First-principles data

Calculations on MnCo in P4/nmm, #129 with DFT (r2SCAN) yield a cell volume of 49.20 Å³ and a number of atoms in the cell of 4. Calculations on In3Al4As7 in R3m, #160 with PET-OMAD-S (machine-learned potential) yield a cell volume (hexagonal axes, Z = 3) of 1054 Å³. Calculations on NaZn4As3 in R-3m with DFT (r2SCAN) yield a cell volume (hexagonal axes, 24 atoms) of 484.8 Å³. Calculations on LiCd2GaTe4 in I-42m, #121 with DFT (r2SCAN) yield a cell volume of 522.8 Å³ and a number of atoms in the cell of 16. Calculations on MgAl in P4/mmm, #123 with MACE-MPA-0 (machine-learned potential) yield a cell volume of 38.75 Å³ and a number of atoms in the cell of 2. Calculations on Sr in Im-3m with DFT (r2SCAN) yield a cell volume of 111.1 Å³ and a number of atoms in the cell of 2. Calculations on Nb2Cr3Mo in R-3m, #166 with DFT (LDA) yield a cell volume (hexagonal axes, 18 atoms) of 253.2 Å³. Calculations on BaSb in Fm-3m, #225 with DFT (r2SCAN) yield a cell volume (Z = 4) of 356.2 Å³. With DFT-PBEsol, we obtain for HfRhGe in Pnma, #62 a cell volume (12 atoms) of 192.9 Å³ and a volume per atom of 16.08 Å³. Calculations on CoNiGe4 in R-3m, #166 with DFT (r2SCAN) yield a cell volume (hexagonal axes, 18 atoms) of 267.6 Å³. With DFT-PBEsol, we obtain for Rh3PtGa2 in P-3m1, #164 a cell volume (Z = 1) of 83.29 Å³. With DFT-PBEsol, we obtain for RuPdAl2 in Fm-3m a cell volume (16 atoms) of 215.0 Å³ and a volume per atom of 13.44 Å³.